Simulation summary

- CaNi2(P2O7)2 in P1: r²SCAN+U cell volume V (Z = 1) 248.0 Å³
- Li6Fe5NiO12 in C2/m: PBE+U cell volume V 452.2 Å³, number of formula units Z 2
- Nb2RuTi3 in P6_3/mmc: r2SCAN meta-GGA cell volume V 200.6 Å³, number of formula units Z 2, volume per atom 16.72 Å³
- AgRuF8 in P2/m: DFT (PBE) cell volume V (10 atoms) 163.4 Å³
- Hf2Zn in I4/mmm: r2SCAN meta-GGA cell volume V 117.1 Å³, number of atoms in the cell 6
- CuPt-ordered In2PAs: DFT (PBEsol) cell volume V (hexagonal axes) 319.6 Å³, number of formula units Z 3, volume per atom 26.63 Å³
- RbPaOS2 in P2_1/m: r²SCAN+rVV10 cell volume V (Z = 2) 271.3 Å³
- anti-CdI2-type dititanium monoxide in P-3m1: DFT (PBEsol) cell volume V (Z = 1) 35.72 Å³
- 3R graphite (carbon): GFN1-xTB (tight binding) cell volume V (hexagonal axes) 51.26 Å³, number of atoms in the cell 6
- ZrNiBi in F-43m: r²SCAN+rVV10 cell volume V 240.2 Å³, number of formula units Z 4, volume per atom 20.02 Å³
- In5Al2As4P3 in R3m: GFN1-xTB (tight binding) cell volume V (hexagonal axes, Z = 3) 1057 Å³
- LiAgHgBr4 in I-4: DFT-LDA cell volume V 380.9 Å³, number of formula units Z 2
- InAl3AsBi3 in Amm2: HSE06 hybrid DFT cell volume V 493.2 Å³, number of formula units Z 2
- V6MnGa in P4/mmm: r2SCAN meta-GGA cell volume V (8 atoms) 105.4 Å³
- Mg7FeVMo15O56 in P1: r²SCAN+U cell volume V 1201 Å³, number of atoms in the cell 80, volume per atom 15.01 Å³
- Ba2CdB6O12 in R-3: r²SCAN+rVV10 cell volume V (hexagonal axes) 748.4 Å³, number of formula units Z 3
- Sn3Si5GeC3 in Cm: SevenNet-l3i5 (machine-learned potential) cell volume V 432.9 Å³, number of atoms in the cell 24
- Ag5InSb in P4/mmm: r²SCAN+rVV10 cell volume V 140.2 Å³, number of formula units Z 1
- Ag13In2 in P-1: r2SCAN meta-GGA cell volume V 268.1 Å³, number of formula units Z 1
- Y2CSe in P63/mmc: r2SCAN meta-GGA cell volume V (Z = 2) 162.7 Å³
- CaCuPt2O6 in C2/m: r²SCAN+U cell volume V (Z = 4) 443.2 Å³, volume per atom 11.08 Å³
- AgFe3Se5 in Cm: r2SCAN meta-GGA cell volume V 440.3 Å³, number of formula units Z 2
- Cs2MgPbSe4 in I-42m: MS-B86bl cell volume V (16 atoms) 591.0 Å³
- Li2Ag2SeTe in P4mm: PBE+D3 cell volume V 119.7 Å³, number of atoms in the cell 6
- MgHf2 in P6_3/mmc: r2SCAN meta-GGA cell volume V (Z = 2) 135.5 Å³, volume per atom 22.58 Å³
- OsSnPb in Ima2: DFT (PBEsol) cell volume V (Z = 4) 245.7 Å³
- Ag2CuAuGa8 in I4/mmm: rev-vdW-DF2 cell volume V (Z = 2) 460.1 Å³
- ordered Ga0.75Al0.25Sb in P3m1: r2SCAN meta-GGA cell volume V (8 atoms) 231.9 Å³, volume per atom 28.99 Å³
- LiCuRuBr6 in R3: rev-vdW-DF2 cell volume V (hexagonal axes) 647.9 Å³, number of atoms in the cell 27, volume per atom 24.00 Å³
- Al2AsSb in P3m1: DFT (PBEsol) cell volume V 104.9 Å³, number of formula units Z 1
- NpRu2Si2 in I4/mmm: HSE06 hybrid DFT cell volume V (Z = 2) 167.0 Å³, volume per atom 16.70 Å³
- V2Ta3 in R-3m: GAM cell volume V (hexagonal axes, 15 atoms) 247.4 Å³